Simulation summary

crystal	symmetry	system	theory	50% thermal conductivity accumulation frequency at 100 nm grain size [cm⁻¹]	90% thermal conductivity accumulation frequency at 100 nm grain size [cm⁻¹]
Li₇UO₆	#146	at 300 K	r2SCAN+U	67	120
HP2-silicon(IV) sulfide	-	at 300 K	DFT-r2SCAN	54	197
NiFeO₃	#146	at 300 K	r2SCAN+U	111	227
NiVO₄	#12	at 600 K	r2SCAN+U	101	335
Ba2V(BO3)2	C2/m	at 600 K	r2SCAN+U	77	259
Gd₅Y₃O₁₂	#24	at 300 K	DFT-r2SCAN	67	130
sodium hexafluorostannate(IV)	#136	at 300 K	DFT-r2SCAN	52	207
calcium magnesium diphosphate	#2	at 300 K	DFT-r2SCAN	107	319